Computed values

According to r2SCAN+rVV10 shifted to the HSE06 gap, AsF5N4S4 in P21/m has a refractive index at 589 nm (at 19° from c) of 1.71, a refractive index at 589 nm (along b) of 2.35 and a refractive index at 589 nm (at 38° from a) of 2.61.

According to DFT-r2SCAN, Ba2CaPtSr in P4/mmm has a states at Fermi level with spin-orbit coupling of 0.68 per eV per atom.

At the DFT-HSE06 level, BaCeO2I in Cmcm shows a calculated band gap of 2.56 eV.

According to r2SCAN+rVV10, Cs2Pd3Se4 in Fmmm (remark: without LO-TO splitting) has a highest zone-center phonon frequency of 249 cm⁻¹.

According to DFT-r2SCAN, P4SeY5 in C2/m has a mean Bader basin volume (Y) of 15.2 Å³, a mean Bader basin volume (P) of 31.0 Å³ and a mean Bader basin volume (Se) of 31.4 Å³.

According to QSGW with the vertex, cadmium(II) telluride has a band gap by QSGW with the vertex of 1.88 eV and a least direct gap by QSGW with the vertex of 1.88 eV. As measured, it has a band gap of 1.56 eV (0 K) and a band gap of 1.45 eV (bulk).

At the DFT-r2SCAN level, AgAu in P-3m1 shows a formation energy of -0.03 eV per atom. Measurements on Ag0.5Au0.5 (alloy, Fm-3m) find a formation enthalpy of -0.95 kcal/mol (solid solution).

At the DFT-r2SCAN level, CoIrSi2 in P21/m shows a shear modulus of 119 GPa and a Young's modulus of 304 GPa.

At the r2SCAN+rVV10 level, CsOsH2Br8 in P-1 shows a rms displacement along one axis at 0 K (Cs) of 0.054 Å, a rms displacement along one axis at 0 K (Os) of 0.037 Å, a rms displacement along one axis at 0 K (H) of 0.167 Å and a rms displacement along one axis at 0 K (Br) of 0.056 Å.

According to DFT-r2SCAN, Ba2CoO6P in Fm-3m (AFM, alternating (111) planes) has a net magnetic moment of 0.00 μB per atom.

At the DFT-r2SCAN level, CaIn4Pb4 in I4/mmm shows a volume of 29.0 Å³ per atom.

At the DFT-r2SCAN level, CdHg2ZnTeS3 in Amm2 shows a hole mass (harmonic mean over directions) of 0.144 m_e, a highest zone-centre vibration of the computed cell of 286.5 cm⁻¹ and an energy of mixing from CdHg2ZnTe4 and CdHg2ZnS4 in the Amm2 structure of 8.881 meV/atom.